{"formula": "Fe(110)/SrMoO4(112)", "xc": "r2SCAN+rVV10", "remark": "this method failed a lab check: work of separation", "work of separation [J/m²]": 1.22}
{"formula": "Sc3Fe7Al2", "sg": "R-3m", "xc": "r²SCAN", "remark": "metallic, and in good metals electrons carry most of the heat", "bulk over shear modulus": 1.55, "longitudinal sound speed [km/s]": 6.18, "transverse sound speed [km/s]": 3.64, "mean sound speed [km/s]": 4.04, "Debye temperature [K]": 491, "minimum lattice thermal conductivity [W/(m K)]": 1.3}
{"formula": "Na2CoAlO4", "sg": "P2/m", "xc": "r²SCAN", "density [g/cm³]": 4.36, "energy above competing phases [meV/atom]": 15, "cohesive energy [eV/atom]": 4.91}
{"formula": "K2CO3", "sg": "P21/c", "xc": "r²SCAN", "electron effective mass [m_e]": 0.63}
{"formula": "Mg13Ga2", "sg": "P-1", "xc": "r²SCAN", "field gradient Vzz (Ga) [×10²¹ V/m²]": 3.12, "field gradient's asymmetry (Ga)": 0.62, "quadrupole coupling size (Ga) [MHz]": 12.9, "highest NQR line (Ga) [MHz]": 6.84}
{"formula": "C2H10ClFeN6O3S2", "sg": "P-1", "xc": "r2SCAN+rVV10", "mean Bader basin volume (Fe) [Å³]": 11.6, "mean Bader basin volume (C) [Å³]": 6.2, "mean Bader basin volume (O) [Å³]": 17.5, "mean Bader basin volume (N) [Å³]": 15.0, "mean Bader basin volume (H) [Å³]": 2.9, "mean Bader basin volume (S) [Å³]": 29.4}
{"formula": "HfZrAuN", "sg": "Cmcm", "xc": "r²SCAN", "colour CIELAB (L*)": 79, "colour CIELAB (a*)": -2, "colour CIELAB (b*)": 8, "colour CIELAB (C*)": 8}
{"formula": "AgAlO2", "sg": "Pna21", "xc": "r²SCAN", "energy above hull [meV/atom]": 83, "cohesive energy [eV/atom]": 5.13, "density [g/cm³]": 5.44}
{"formula": "K2ThAu2Te4", "sg": "C2/m", "xc": "PBEsol", "bulk modulus [GPa]": 19}
{"formula": "SrY2Ag", "sg": "P4mm", "xc": "r²SCAN", "reflectance (450 nm) [%]": 54, "reflectance (550 nm) [%]": 53, "reflectance (633 nm) [%]": 52, "reflectance (650 nm) [%]": 52}
{"formula": "Sr2FeAsO6", "sg": "Fm-3m", "xc": "r2SCAN+U", "remark": "without LO-TO splitting", "highest zone-center phonon [cm-1]": 771}
{"formula": "CrSe3", "sg": "P21/c", "xc": "r2SCAN+rVV10", "electron mass (along b) [m_e]": 0.44, "electron mass (along c) [m_e]": 0.71, "electron mass (normal to the bc plane) [m_e]": 14}
{"formula": "Ca4MgB3N6", "sg": "Im-3m", "xc": "r²SCAN", "mean Bader basin volume (Ca) [Å³]": 12.7, "mean Bader basin volume (Mg) [Å³]": 4.7, "mean Bader basin volume (B) [Å³]": 3.6, "mean Bader basin volume (N) [Å³]": 18.9}
{"formula": "Cd4OS3", "sg": "Pmn21", "case": "electrons", "xc": "HSE06 + spin-orbit coupling", "highest power factor over relaxation time (300 K) [×10¹⁰ W/(m K² s)]": 1.6, "highest power factor over relaxation time (600 K) [×10¹⁰ W/(m K² s)]": 4.5, "highest power factor over relaxation time (900 K) [×10¹⁰ W/(m K² s)]": 8.1}
{"formula": "ZrC5H5Br3", "sg": "P-1", "xc": "HSE06", "calculated least direct gap [eV]": 3.44, "calculated band gap with spin-orbit coupling [eV]": 3.34}
{"formula": "IrF3", "sg": "R-3c", "case": "Ir self-interstitial", "xc": "r2SCAN with HSE06 band edges", "transition level above valence band (-1/-2) [eV]": 3.12, "transition level below conduction band (-1/-2) [eV]": 0.11}